Calculated properties

Nb2AlC (0001)/strontium hafnate (001) interface
functional: r2SCAN+rVV10
remark: this method failed a lab check: work of separation
separation work: 2.18 J/m^2